{"formula": "InY3Ge2", "sg": "Pnma", "xc": "r2SCAN", "net magnetic moment [μB/atom]": 0.07}
{"formula": "P63/mmc Ti2AlN(0001) on I4/mmm SrO2(001)", "xc": "r2SCAN+rVV10 with HSE06 band edges", "remark": "this method failed a lab check: a barrier's change between two metals on one substrate", "electron barrier [eV]": 1.98, "hole barrier [eV]": 2.72}
{"formula": "Rb2NaP", "sg": "P63/mmc", "case": "-1.5% biaxial strain in the (0001) plane", "xc": "HSE06", "volume [Å³/atom]": 33.9}
{"formula": "zircon (ZrSiO4)", "case": "F-on-O substitution (F_{O})", "xc": "HSE06", "transition level above valence band (+1/-1) [eV]": 5.41, "transition level below conduction band (+1/-1) [eV]": 1.03}
{"formula": "Mg4LaSi2", "sg": "P4_2/mnm", "xc": "r2SCAN", "interband ε2 (0.5 eV)": 46, "interband ε2 (0.75 eV)": 36, "interband ε2 (1 eV)": 32, "interband ε2 (1.25 eV)": 26, "interband ε2 (1.5 eV)": 20, "interband ε2 (2 eV)": 21}
{"formula": "IrMgSb", "sg": "F-43m", "xc": "PET-OMat-S (machine-learned potential)", "bulk modulus [GPa]": 111}
{"formula": "MgLu2Ge2", "sg": "P4/mbm", "xc": "r2SCAN+SOC", "remark": "The undoped crystal's own electrons and holes change the coefficient by 10 μV/K or more up to 10²¹ per cm³ at 300 K, up to 10²¹ at 600 K and up to 10²¹ at 900 K, and the second set's often at heavier doping and lower temperature too. Those values hang on the overlap, and on giving electrons and holes the same relaxation time. r2SCAN can close a real gap. HSE06 gives these bands no gap", "undoped Seebeck coefficient (300 K) [μV/K]": 3, "undoped Seebeck coefficient (600 K) [μV/K]": 5, "undoped Seebeck coefficient (900 K) [μV/K]": 7}
{"formula": "Mg2La2Sb2N", "sg": "I4/mmm", "xc": "HSE06", "remark": "doubtful: it includes the strain energy of another functional's geometry", "formation energy [eV/atom]": -1.13}